Simulation summary

Q: What does r2SCAN+rVV10 give for CsAcHgS3 (space group P21/m)?
A: The minimum Hg–S interatomic distance is 2.47 Å, the minimum Ac–S interatomic distance is 2.94 Å and the minimum Cs–S interatomic distance is 3.56 Å.

Q: What does r2SCAN+rVV10 give for the Na₂HgO₂ (110)/GeS (100) interface?
A: The W_sep is 0.441 J/m², the shortest interatomic distance across the interface is 1.99 Å and the interface dipole (ID) is -1.35 eV.

Task: estimate the r2SCAN+rVV10 result for CoPt₃Se₈ (space group R3̄m).
Answer: K0 54 GPa

Task: estimate the r2SCAN result for LiCaGe2 (space group Pnma).
Answer: density of electronic states at εF 0.33 per eV per atom